When monoclinic Ni<sub>2</sub>ZrTe<sub>3</sub> in No. 11 is calculated with r²SCAN+rVV10, the second-order elastic constant C<sub>46</sub> is 7.5 GPa.